With PBE+D4, we obtain for SrCaGa8 (space group No. 65) (remark: doubtful: it includes the strain energy of another functional's geometry) an alloy formation enthalpy from the I4/mmm parent compounds SrGa4 and CaGa4 of 2.349 meV/atom.